{"compound": "trigonal Hf2Sn3S4Se6", "space_group": "P3m1, No. 156", "method": "PET-OMat-S+D3(BJ) (machine-learned potential)", "bulk modulus [GPa]": 36}
{"compound": "cubic RaF2", "space_group": "Fm-3m, No. 225", "method": "HISS", "bulk modulus [GPa]": 56}
{"compound": "trigonal BaSr2Bi2", "space_group": "P-3m1, No. 164", "method": "r2SCAN+rVV10", "bulk modulus [GPa]": 24}
{"compound": "orthorhombic Zr3InN", "space_group": "Cmcm, No. 63", "method": "r2SCAN+rVV10", "bulk modulus [GPa]": 139}
{"compound": "hexagonal ThCu2Sn", "space_group": "P63/mmc, No. 194", "method": "r2SCAN meta-GGA", "bulk modulus [GPa]": 105}
{"compound": "tetragonal Ni2RhPtSi2", "space_group": "P4mm, No. 99", "method": "r2SCAN meta-GGA", "bulk modulus [GPa]": 236}
{"compound": "Eu5Pt2", "space_group": "C2/c", "method": "r2SCAN meta-GGA", "bulk modulus [GPa]": 36}
{"compound": "orthorhombic YCoSn", "space_group": "Pnma, No. 62", "method": "r2SCAN meta-GGA", "bulk modulus [GPa]": 78}
{"compound": "monoclinic Y2Ag2Zn3", "space_group": "C2/m, No. 12", "method": "r2SCAN meta-GGA", "bulk modulus [GPa]": 80}
{"compound": "hexagonal PbNb3S6", "space_group": "P63/mcm, No. 193", "method": "r2SCAN meta-GGA", "bulk modulus [GPa]": 68}
{"compound": "BaMnGa2Ge", "space_group": "P4/mmm", "method": "r2SCAN meta-GGA", "bulk modulus [GPa]": 53}
{"compound": "orthorhombic Ba2MgAl", "space_group": "Cmcm, No. 63", "method": "r2SCAN meta-GGA", "bulk modulus [GPa]": 22}
{"compound": "orthorhombic SrCaSn2O6", "space_group": "Amm2, No. 38", "method": "rigid-ion Morse (force field)", "bulk modulus [GPa]": 138}
{"compound": "monoclinic Y5TiP6", "space_group": "C2/m, No. 12", "method": "r2SCAN meta-GGA", "bulk modulus [GPa]": 96}
{"compound": "monoclinic VP2O7", "space_group": "C2/c, No. 15", "method": "r2SCAN+U", "bulk modulus [GPa]": 33}
{"compound": "hexagonal Y3NiAl3Sn2", "space_group": "P-62m, No. 189", "method": "r2SCAN meta-GGA", "bulk modulus [GPa]": 79}
{"compound": "orthorhombic Co6Al5Ge", "space_group": "Cmmm, No. 65", "method": "r2SCAN meta-GGA", "bulk modulus [GPa]": 186}
{"compound": "SrAu2SnSe2S2", "space_group": "C2", "method": "PET-MAD-S 1.6 (machine-learned potential)", "remark": "doubtful: it relaxed to a cell whose proportions differ from the given one's by over 8%", "bulk modulus [GPa]": 23}
{"compound": "triclinic Hg16Cd15ReO16Se16", "space_group": "P1, No. 1", "method": "r2SCAN meta-GGA", "bulk modulus [GPa]": 51}
{"compound": "orthorhombic Sr5YZn6", "space_group": "Cmmm, No. 65", "method": "r2SCAN meta-GGA", "bulk modulus [GPa]": 32}
{"compound": "trigonal Nb10Si7", "space_group": "P-31m, No. 162", "method": "r2SCAN meta-GGA", "bulk modulus [GPa]": 198}
{"compound": "Zn2SiGeN4", "space_group": "Pc", "method": "PET-MAD-S 1.6 (machine-learned potential)", "bulk modulus [GPa]": 191}
{"compound": "monoclinic Ba2Y(BO3)2Cl", "space_group": "P21/m, No. 11", "method": "r2SCAN meta-GGA", "bulk modulus [GPa]": 76}
{"compound": "rhombohedral RbEuO2", "space_group": "R-3m, No. 166", "method": "r2SCAN meta-GGA", "bulk modulus [GPa]": 78}
{"compound": "Sc2RhIrGa4", "space_group": "Amm2", "method": "r2SCAN meta-GGA", "bulk modulus [GPa]": 128}
{"compound": "monoclinic MnIr2Ga8", "space_group": "C2/m, No. 12", "method": "r2SCAN meta-GGA", "bulk modulus [GPa]": 91}
{"compound": "tetragonal Sr2CuGaO3S", "space_group": "P4/nmm, No. 129", "method": "r2SCAN meta-GGA", "bulk modulus [GPa]": 104}
{"compound": "Tm4BS3", "space_group": "Cmmm", "method": "r2SCAN meta-GGA", "bulk modulus [GPa]": 98}
{"compound": "triclinic Ba3Mo2O2(PO4)4", "space_group": "P-1, No. 2", "method": "r2SCAN+U", "bulk modulus [GPa]": 49}
{"compound": "tetragonal YFe2C2", "space_group": "I4/mmm, No. 139", "method": "r2SCAN meta-GGA", "bulk modulus [GPa]": 178}
{"compound": "MnPd4Pt", "space_group": "P2/m", "method": "r2SCAN meta-GGA", "bulk modulus [GPa]": 182}
{"compound": "BaIn2Se4", "space_group": "I422", "method": "r2SCAN+rVV10", "bulk modulus [GPa]": 30}